First-principles data

trigonal Ge2Si3Sn [P3m1] was studied in PBEsol, where its unit cell volume equals 138.3 Å³ and its number of formula units Z equals 1.
monoclinic IrO48Ru11 [C2] was studied in r2SCAN+rVV10, where its unit cell volume equals 1724 Å³, its number of formula units Z equals 2 and its volume per atom equals 14.37 Å³.
Within r2SCAN, rhombohedral GeMgO6Y2 [R-3] is found to have a unit cell volume (hexagonal axes) of 328.0 Å³ and a number of formula units Z of 3.
Within r2SCAN, Nb4B2SnO [P-6m2] is found to have a unit cell volume (Z = 1) of 113.5 Å³.
trigonal IrKTe2 [P-3m1] was studied in HSE06, where its unit cell volume equals 112.4 Å³, its number of formula units Z equals 1 and its volume per atom equals 28.10 Å³.
K2BrCl5 [R-3m] was studied in r2SCAN+rVV10, where its unit cell volume (hexagonal axes) equals 643.4 Å³ and its number of atoms in the cell equals 24.
tetragonal AgF10Rb4Sc [P4/mmm] was studied in r2SCAN+rVV10, where its unit cell volume (16 atoms) equals 298.2 Å³.
Within r2SCAN, hexagonal HfN [P63/mmc] is found to have a unit cell volume of 46.46 Å³ and a number of atoms in the cell of 4.
Within r2SCAN, trigonal Bi2CaO6 [P-31m] is found to have a unit cell volume of 132.7 Å³, a number of formula units Z of 1 and a volume per atom of 14.74 Å³.
Within HSE06, TaCuNi [P63/mmc] is found to have a unit cell volume of 80.56 Å³ and a number of atoms in the cell of 6.
orthorhombic Au2Si4Y3Zn2 [Immm] was studied in r2SCAN, where its unit cell volume equals 420.0 Å³ and its number of atoms in the cell equals 22.
Within WC, tetragonal Ga2MgN4Sn [I-42m] is found to have a unit cell volume (Z = 2) of 204.8 Å³.
Within HSE06, TaNi2 [Fd-3m] is found to have a unit cell volume (Z = 8) of 302.4 Å³.
Within PET-OMat-S (machine-learned potential), InSH [P-6m2] is found to have a unit cell volume of 44.78 Å³, a number of atoms in the cell of 3 and a volume per atom of 14.93 Å³.
CaTlInPbBr6 [R3] was studied in mBEEF, where its unit cell volume (hexagonal axes) equals 1145 Å³ and its number of formula units Z equals 3.
Within PET-OMat-S (machine-learned potential), orthorhombic N3Nb2Ta [Amm2] is found to have a unit cell volume of 132.7 Å³ and a number of atoms in the cell of 12.
Within PBEsol, tetragonal Nb3Si is found to have a unit cell volume (32 atoms) of 532.2 Å³ and a volume per atom of 16.63 Å³.
Within r2SCAN, orthorhombic Fe6Ga6Mn [Immm] is found to have a unit cell volume of 356.3 Å³, a number of atoms in the cell of 26 and a volume per atom of 13.70 Å³.
Within PBE, trigonal As5Cs3O9 [P31m] is found to have a unit cell volume (Z = 1) of 410.2 Å³.
Within PBE, trigonal PdPtS2 [P-3m1] is found to have a unit cell volume of 67.40 Å³ and a number of formula units Z of 1.
β-GeTe was studied in r2SCAN, where its unit cell volume (Z = 4) equals 211.3 Å³ and its volume per atom equals 26.41 Å³.
monoclinic Al3AuCo2CuIn3 [Pm] was studied in revPBE, where its unit cell volume equals 180.1 Å³ and its number of atoms in the cell equals 10.
Within LDA, cubic Fe2GeO4 [Fd-3m] is found to have a unit cell volume (Z = 8) of 559.4 Å³.
triclinic Cl6HfHg3 [P-1] was studied in rev-vdW-DF2, where its unit cell volume equals 268.3 Å³ and its number of atoms in the cell equals 10.